| Crystal | Method | Result |
|---|---|---|
| I-42d SiO2(101) on P-3m1 SnS2(0001) | r2SCAN+rVV10 | minimum distance across the interface d_min 1.63 Å |
| cubic CuS2(100)/monoclinic BiSe2(100) interface | r2SCAN+rVV10 | minimum distance across the interface d_min 2.44 Å; interface dipole Δ -0.34 eV |
| cubic SrO(100)/cubic C(110) interface, lattice match 2 | r2SCAN+rVV10 | minimum distance across the interface d_min 3.02 Å |
| tetragonal CuMnAs(001)/tetragonal Bi2OS2(001) interface | r2SCAN+rVV10 | minimum distance across the interface d_min 2.25 Å |
| HfO2(001) [Pbca]/SiO2(001) [P41212] interface | r2SCAN+rVV10 | minimum distance across the interface d_min 1.68 Å; interface dipole Δ -2.55 eV |
| cubic VRh3(100)/rhombohedral YOF(0001) interface | r2SCAN+rVV10 | minimum distance across the interface d_min 1.95 Å; interface dipole Δ 1.61 eV |
| tetragonal Pt3Ge(112)/SiC(110) [F-43m] interface | r2SCAN+rVV10 | minimum distance across the interface d_min 1.95 Å; interface dipole Δ -0.322 eV |
| Fm-3m HfC(100) on Fdd2 Sr3P4(110) | r2SCAN+rVV10 | minimum distance across the interface d_min 1.81 Å; interface dipole Δ 1.20 eV |
| I-42m Cu2CdSiTe4(103) on Fd-3m Si(100), fit 2 | r2SCAN+rVV10 | minimum distance across the interface d_min 2.20 Å; interface dipole Δ -0.464 eV |
| orthorhombic YAlO3(110)/cubic C(111) interface, lattice match 3 | r2SCAN+rVV10 | minimum distance across the interface d_min 1.44 Å |
| hexagonal Re(0001)/rhombohedral B(10-11) interface | r2SCAN+rVV10 | minimum distance across the interface d_min 2.12 Å |
| hexagonal NbB2(11-20)/monoclinic HgCdO2(100) interface | r2SCAN+rVV10 | minimum distance across the interface d_min 1.37 Å; interface dipole Δ -0.05 eV |
| P-3m1 Ta2C(01-11) on F-43m ScNiSb(110) | r2SCAN+rVV10 | minimum distance across the interface d_min 1.93 Å; interface dipole Δ 0.57 eV |
| cubic ZrN(100)/cubic GaP(110) interface | r2SCAN+rVV10 | minimum distance across the interface d_min 2.57 Å; interface dipole Δ -2.90 eV |
| Fm-3m VH2(111) on C2/c Y2MoO6(110) | r2SCAN+rVV10 | minimum distance across the interface d_min 2.00 Å; interface dipole Δ -0.32 eV |
| Cmc21 WP2(010) on Fm-3m KF(100) | r2SCAN+rVV10 | minimum distance across the interface d_min 3.41 Å; interface dipole Δ 0.424 eV |
| cubic Cr(100)/cubic SrZrO3(100) interface | r2SCAN+rVV10 | minimum distance across the interface d_min 2.08 Å; interface dipole Δ 2.23 eV |
| P-6m2 NbN(10-10) on Fm-3m Na2Te(111), fit 2 | r2SCAN+rVV10 | minimum distance across the interface d_min 2.46 Å; interface dipole Δ 1.25 eV |
| orthorhombic CrB(111)/cubic ZnS(110) interface | r2SCAN+rVV10 | minimum distance across the interface d_min 1.87 Å; interface dipole Δ 0.82 eV |
| tetragonal Ta2Ni(101)/tetragonal CuGaS2(101) interface | r2SCAN+rVV10 | minimum distance across the interface d_min 2.15 Å; interface dipole Δ -0.11 eV |
| cubic Rh(110)/rhombohedral NaInSe2(10-14) interface | r2SCAN+rVV10 | minimum distance across the interface d_min 2.40 Å; interface dipole Δ 0.420 eV |
| hexagonal WC(10-11)/cubic Mg2Ge(111) interface | r2SCAN+rVV10 | minimum distance across the interface d_min 2.22 Å; interface dipole Δ 1.40 eV |
| tetragonal Ta5Ge3(101)/orthorhombic Ag2O3(010) interface | r2SCAN+rVV10 | minimum distance across the interface d_min 1.81 Å; interface dipole Δ -2.20 eV |
| I4/mcm Zr2Si(101) on P63mc AlN(11-20), fit 2 | r2SCAN+rVV10 | minimum distance across the interface d_min 2.10 Å; interface dipole Δ -0.440 eV |